DFT results

Crystal & Symmetry & Case & Method & First-shell Pd bond distance (max.) [Å] & Lattice strain perpendicular to the (010) planes [%] \\
\hline
Pd5Sn & C2/m, no. 12 & (010) plane strained biaxially by +3% & r²SCAN & 2.897 & -4.382 \\